Simulation summary

Nd3SbSe2 [No. 71]; r2SCAN (remark: 4f moments left out); magnetic moment per formula unit 0.00 μB